First-principles data

r2SCAN+rVV10 run on CrTe5 (P2/m), orbitals: Cr Te finished: depth of the highest occupied state below the vacuum level in an isolated layer = 5.27 eV, vacuum potential step across an isolated monolayer = 0.00 eV, computed band gap shift of the free-standing single layer relative to the bulk = 0.00 eV, total magnetic moment per area of an isolated single layer = 8.7 μB per nm², exfoliation energy (E_exf) = 23.4 meV Å⁻²